compound; method; result; observed
CdI2-type PdTe2; GGA-PBEsol; "lowest zone-center optical phonon frequency (negative if imaginary) 81.05 cm⁻¹; average linear thermal expansion coefficient at room temperature 12.49 ppm/K; macroscopic Grüneisen parameter at room temperature 1.485; Cp (300 K) 74.79 J/(mol K); third-law entropy at 298.15 K 125.04 J/(mol K)"; linear thermal expansion coefficient = 30 10⁻⁶/K (Cd(OH)2 (C6) type, along c, 293 to 557 K, high-temperature X-ray diffraction), heat capacity = 76.6 J/(mol K) (merenskyite, 298.15 K), standard entropy = 126.6 J/(mol K) (merenskyite, 298.15 K)
antiperovskite Fe3PtN; r²SCAN+rVV10, quasi-harmonic to first order, at constant pressure, with the electrons' part, if any; constant-pressure heat capacity C_p at room temperature computed with the r2SCAN functional 113.5 J/(mol K); -